First-principles data

Calculations on Mg3HgSe4 (P-43m) (+2.4% biaxial strain in the (111) plane, other dimensions held) with DFT (r2SCAN) yield a ΔE vs. the undeformed cell of 10.64 meV per atom and a ⟨σ∥⟩ (tension positive) of 2.541 GPa.
Calculations on EuAu (Cmcm) (-1.6% biaxial strain in the (001) plane) with PET-OMat-S (machine-learned potential) yield a ΔE vs. the undeformed cell of 2.386 meV per atom and a ⟨σ∥⟩ (tension positive) of -0.901 GPa.
Calculations on monoclinic Ca4GeTe2S3 (#5) (uniaxial [100] strain of -1.6%) with SevenNet-l3i5 (machine-learned potential) yield a ΔE vs. the undeformed cell of 1.402 meV per atom and a uniaxial stress (+ tensile, − compressive) of -1.044 GPa.
With N12, we obtain for Cu2ZnGeTe4 (I-42m) (+0.5% biaxial strain in the (110) plane) a ΔE vs. the undeformed cell of 0.265 meV per atom and a ⟨σ∥⟩ (tension positive) of 0.470 GPa.
Calculations on wurtz-stannite Ag2CdSiS4 ((010)-plane biaxial strain: -0.8%) with PBEsol+D3 yield a ΔE vs. the undeformed cell of 0.571 meV per atom and a ⟨σ∥⟩ (tension positive) of -0.548 GPa.
Calculations on a 2D form of ordered SnSe0.5Te0.5 (both in-plane lattice constants changed by -1.2%) with PET-OMat-S (machine-learned potential) yield a ΔE vs. the undeformed cell of 2.459 meV per atom and a mean in-plane stress (σxx + σyy)/2 (negative in compression) of -1.350 N/m.
With DFT-PBEsol, we obtain for tetragonal ordered Cd0.5Zn0.5S (#115) (+1.6% [001] uniaxial strain, lateral dimensions fixed) a ΔE vs. the undeformed cell of 1.253 meV per atom and a uniaxial stress (+ tensile, − compressive) of 1.453 GPa.
With r²SCAN+D4+SOC, we obtain for monoclinic ordered CdSiP0.5Sb0.5As (#5) (uniaxial [010] strain of +1%) a ΔE vs. the undeformed cell of 0.499 meV per atom and a uniaxial stress (+ tensile, − compressive) of 0.663 GPa.
With DFT (LDA), we obtain for rhombohedral ordered In0.5Ga0.5S (#160) (uniaxial [0001] strain of +0.5%) a ΔE vs. the undeformed cell of 0.073 meV per atom and a uniaxial stress (+ tensile, − compressive) of 0.167 GPa.
With DFT (r2SCAN), we obtain for 2H-ScCuO2 (uniaxial [0001] strain of -0.75%) a ΔE vs. the undeformed cell of 0.782 meV per atom and a uniaxial stress (+ tensile, − compressive) of -2.433 GPa.
With PET-OMAD-S (machine-learned potential), we obtain for monoclinic La4PdO7 (#12) (uniaxial [001] strain of +0.5%) a ΔE vs. the undeformed cell of 0.167 meV per atom and a uniaxial stress (+ tensile, − compressive) of 0.652 GPa.
Calculations on tetragonal Cu2CdO4 (#88) ((001)-plane biaxial strain: +1.5%) with DFT (r2SCAN) yield a ΔE vs. the undeformed cell of 2.767 meV per atom and a ⟨σ∥⟩ (tension positive) of 2.942 GPa.
Calculations on triclinic Ag2HgBr2I2 (#1) (+1.5% biaxial strain parallel to (010), zero out-of-plane strain) with DFT (r2SCAN) yield a ΔE vs. the undeformed cell of 1.520 meV per atom and a ⟨σ∥⟩ (tension positive) of 0.443 GPa.
Calculations on rutile SnO2 (+1.6% [110] uniaxial strain, lateral dimensions fixed) with AM05 yield a ΔE vs. the undeformed cell of 3.226 meV per atom and a uniaxial stress (+ tensile, − compressive) of 5.651 GPa.
With DFT (r2SCAN), we obtain for cubic Sr2Ge (#225) (uniaxial [111] strain of -1%) a ΔE vs. the undeformed cell of 0.497 meV per atom and a uniaxial stress (+ tensile, − compressive) of -0.384 GPa.
Calculations on monoclinic KNa2POS3 (#8) ((001)-plane biaxial strain: +3%) with DFT (r2SCAN) yield a ΔE vs. the undeformed cell of 3.088 meV per atom and a ⟨σ∥⟩ (tension positive) of 0.416 GPa.